First-principles data

1. Sc2Ti2V3W5B8C4 [Amm2]: DFT (PBEsol) E_f -0.69 eV/atom